| compound | symmetry | method | E_form [eV atom⁻¹] | experimental value |
|---|---|---|---|---|
| HgZn₂Te₃ | I4̄m2, No. 119 | PBEsol | -0.30 | - |
| ThTi₂N₄ | P2₁, No. 4 | r2SCAN | -1.72 | - |
| SrTh₂N₂F₄ | P4/nmm, No. 129 | r2SCAN | -3.50 | - |
| TaWSi₄ | P4/mmm, No. 123 | PET-MAD-S 1.6 (machine-learned potential) | -0.35 | - |
| Ba₂Mn₃As₄ | Amm2, No. 38 | r2SCAN | -0.99 | - |
| infinite-layer CaCuO₂ | - | r2SCAN | -1.99 | - |
| BOF | Pna21 | r2SCAN+D4 | -2.74 | B3O3F3 (phase not stated): formation enthalpy -2454 kJ/mol (298.15 K, solution calorimetry) |
| Ti5Os3Cu4 | P4/mmm | PBE | -0.42 | - |
| As₂F₄ | Pnnm, No. 58 | r2SCAN+D4 | -1.85 | - |
| Nb3Sb | Pm-3n | PBEsol | -0.34 | - |
| YHfFe₄ | F4̄3m, No. 216 | r2SCAN | -0.08 | - |
| K₂PtBr₆ | I4/m, No. 87 | r2SCAN+rVV10 | -1.15 | K2PtBr6 (Fm-3m): formation enthalpy -1040 kJ/mol, or -1.198 eV/atom (single crystal, 298 K) |